Computed values

Q: What does r2SCAN give for ZrCuSi [I4/mmm]?
A: The density of states at the Fermi energy is 0.31 per eV per atom.

Task: estimate the r2SCAN result for Sr$_2$Pd$_2$Sn [Fdd2].
Answer: density of states at the Fermi energy 0.090 per eV per atom